crystal  symmetry  case  method  remark  result
HfNbSi4C6  Cm  -  DFT (PBEsol)  -  calculated E_gap 0.00 eV
ZnInGaO4  R3m  Ce_Ga, in the growth limit that most favours this defect  r²SCAN with HSE06 band edges  further charges may be stable  midgap formation energy 0.74 eV
RaTa8O14  Pbam  temperature: 600, bands: hse06, carriers: holes, doping: 19  strained cells' levels (r²SCAN, without spin-orbit coupling)  -  valence-band deformation potential 1.4 eV
Ti2MnFeNi2Al2  P-4m2  -  PBEsol+DMFT  -  largest persistent d-electron local moment in the paramagnet 0.476 μ_B; maximum short-time (τ = 0) d-shell moment 1.791 μ_B; quasiparticle mass enhancement factor m*/m_b 1.489
ordered In0.5Ga0.5N  C2  -  r2SCAN meta-GGA  -  formation energy per atom -0.33 eV/atom
La5Y3As8  R-3m  -  r²SCAN+rVV10  -  Fermi-level DOS projected onto La 5d orbitals (per eV per La atom) 0.041; Fermi-level DOS projected onto La 4f orbitals (per eV per La atom) 0.014; Fermi-level DOS projected onto Y 4d orbitals (per eV per Y atom) 0.034; Fermi-level DOS projected onto As 4s orbitals (per eV per As atom) 0.00; Fermi-level DOS projected onto As 4p orbitals (per eV per As atom) 0.051
Mn2AlInN  P4/mmm  -  SCAN  doubtful  volume per atom 14.0 Å^3/atom
film of BaMoO3(100) on LaOBr(001)  -  -  r²SCAN+rVV10 with HSE06 band edges  this method failed a lab check: a barrier's change between two metals on one substrate  electron Schottky barrier 0.416 eV; hole Schottky barrier 4.61 eV